First-principles data

Formula; Space group; Functional; Permittivity at 633 nm (ε1); Permittivity at 633 nm (ε2)
tetragonal Ni6SbTe2; I4mm, tetragonal; r²SCAN; -6.1; 13
tetragonal ZnIr3Ca2Si4; P-4m2, tetragonal; r²SCAN; -13; 13
LaSc2P3; P-3m1; r²SCAN; 9.1; 11
trigonal Ag2IrMg6; P-3m1, trigonal; r²SCAN; -18; 20
monoclinic TaSc2MgN4; P2/m, monoclinic; r²SCAN; 2.1; 0.98
orthorhombic AlIn2Pd5; Pbam, orthorhombic; r²SCAN; -8.9; 12
hexagonal IrSc3Y3Si2; P-62m, hexagonal; r²SCAN; 0.36; 12
cubic Ru4PrP12; Im-3, cubic; r²SCAN; 21; 11
orthorhombic Zn4RuLa; Pmma, orthorhombic; r²SCAN; -3.0; 14